DFT results

crystal	symmetry	method	rms Fermi velocity [10⁵ m/s]	Drude plasma frequency for E ∥ a [eV]	plasma frequency along the b axis [eV]	ħω_p,c [eV]
Ni2In3	P-3m1	DFT (r2SCAN)	7.57	5.54	5.54	4.28
TaRe3C2	P-6m2	DFT (r2SCAN)	3.97	4.16	4.16	2.95
MoPd3	R-3m	DFT (r2SCAN)	4.47	7.26	7.26	4.91
AgCdZn2	Cmcm	DFT (r2SCAN)	14.14	8.46	8.10	8.46
Ti4Re3Ni	P4/mmm	DFT (r2SCAN)	4.52	4.75	4.75	4.29
ScNi5	F-43m	DFT (r2SCAN)	2.16	3.24	3.24	3.24
SnTa2Se4	Imm2	DFT (r2SCAN)	3.43	3.00	1.01	1.89